Crystal  Space group  Functional  Result
In4Ni9Sc3  Pm-3m  r2SCAN  unit cell volume 231.5 Å³; number of formula units Z 1; volume per atom 14.47 Å³
Ru2CaSiP  I4mm  PBEsol  unit cell volume (Z = 2) 160.3 Å³
wurtzite aluminium antimonide  P63mc  PET-OMAD-S (machine-learned potential)  unit cell volume (4 atoms) 116.5 Å³
TiCrSe2  P-3m1  r2SCAN  unit cell volume 74.76 Å³; number of formula units Z 1
MoCaF6  R-3m  SevenNet-0 (machine-learned potential)  unit cell volume (hexagonal axes) 322.9 Å³; number of formula units Z 3; volume per atom 13.45 Å³
FeMn3Hf2  R-3m  PBEsol  unit cell volume (hexagonal axes) 243.1 Å³; number of formula units Z 3
Ga3SrSi  I4mm  MS-PBEl  unit cell volume (10 atoms) 211.0 Å³
PbAuSeF  P4/nmm  vdW-DF3-opt1  unit cell volume (Z = 2) 157.0 Å³; volume per atom 19.62 Å³
AgS4Br  I41/a  PBEsol  unit cell volume (24 atoms) 601.9 Å³
YLuH6O6  P-6  LAK  unit cell volume 119.9 Å³; number of formula units Z 1
Sr4H4BrCl3  I4mm  PET-OMAD-S (machine-learned potential)  unit cell volume 463.4 Å³; number of atoms in the cell 24
V2TaN3  Cm  MACE-MPA-0 (machine-learned potential)  unit cell volume (Z = 2) 114.5 Å³; volume per atom 9.543 Å³